{"formula": "Sr2InSbO6", "sg": "P2_1/c", "case": "at 300 K", "xc": "r2SCAN", "median free path ℓ of the phonons that carry heat [nm]": 26, "v_median of heat-carrying phonons [km/s]": 3.1, "median lifetime of heat-carrying phonons [ps]": 8.5}